1. Rh8Ni6SnGe (Cmmm, orthorhombic): MACE-MPA-0 (machine-learned potential) cell volume 426.7 Å³, number of formula units Z 2